First-principles data

[r²SCAN+U] MnCrGeO6 (space group C2/m): maximum local moment m_max = 2.58 Bohr magnetons, Js = 0.00 T, energy by which FM order is favored over the best competing order = -7.4 meV per magnetic atom
[r²SCAN+rVV10] NaCuGe2O6 (space group Cm) (remark: the magnetic order is undecided): maximum local moment m_max = 1.00 Bohr magnetons, Js = 0.20 T, energy by which FM order is favored over the best competing order = -0.1 meV per magnetic atom
[DFT-r2SCAN] tetragonal Ni2MnGa (space group I4/mmm, no. 139): maximum local moment m_max = 3.62 Bohr magnetons, Js = 1.15 T, spin polarization ratio at the Fermi energy (absolute value) = 2 %, energy by which FM order is favored over the best competing order = 60 meV per magnetic atom [measured: Ni2MnGa (14M martensite): saturation magnetisation = 0.603 T (nominal composition); Ni2MnGa (tetragonal martensite): ordered moment = 2.83 μB (for Mn, extrapolated to 0 K by fit, polarised neutron scattering)]
[DFT-r2SCAN] trigonal TiCrAs2 (space group P-3m1, no. 164): maximum local moment m_max = 2.89 Bohr magnetons, Js = 0.00 T, spin polarization ratio at the Fermi energy (absolute value) = 0.0 %, energy by which FM order is favored over the best competing order = -36 meV per magnetic atom
[DFT-r2SCAN] monoclinic CaCu2F7 (space group C2/c, no. 15): maximum local moment m_max = 1.04 Bohr magnetons, Js = 0.00 T, spin polarization ratio at the Fermi energy (absolute value) = 0.0 %
[r²SCAN+U] triclinic MnTa3O5 (space group P-1, no. 2): maximum local moment m_max = 4.14 Bohr magnetons, Js = 0.00 T, energy by which FM order is favored over the best competing order = -12 meV per magnetic atom
[DFT-PBE] rhombohedral Eu2TeS (space group R-3m, no. 166): maximum local moment m_max = 6.77 Bohr magnetons, Js = 1.37 T, spin polarization ratio at the Fermi energy (absolute value) = 88 %, energy by which FM order is favored over the best competing order = 8 meV per magnetic atom
[DFT-r2SCAN] Ba2FeSbO6 (space group Fm-3m): maximum local moment m_max = 3.91 Bohr magnetons, Js = 0.00 T, energy by which FM order is favored over the best competing order = -65 meV per magnetic atom
[r²SCAN+U] monoclinic Sr2CoRuO6 (space group C2/m, no. 12): maximum local moment m_max = 2.90 Bohr magnetons, Js = 0.09 T, energy by which FM order is favored over the best competing order = -50 meV per magnetic atom
[r²SCAN+rVV10] trigonal Rb2LiVCl6 (space group P-3m1, no. 164) (remark: the magnetic order is undecided): maximum local moment m_max = 1.71 Bohr magnetons, Js = 0.00 T
[DFT-r2SCAN] monoclinic AcUO4 (space group C2/m, no. 12) (remark: the magnetic order is undecided): maximum local moment m_max = 0.89 Bohr magnetons, Js = 0.13 T, energy by which FM order is favored over the best competing order = 0.0 meV per magnetic atom
[r²SCAN+U+rVV10] MnRuBr6 (space group C2): maximum local moment m_max = 4.46 Bohr magnetons, Js = 0.00 T, energy by which FM order is favored over the best competing order = -42 meV per magnetic atom